Simulation summary

| Compound | Symmetry | Functional | Theoretical band gap [eV] |
|---|---|---|---|
| monoclinic CuSc2GaO6 | #12 | r2SCAN+U | 1.3 |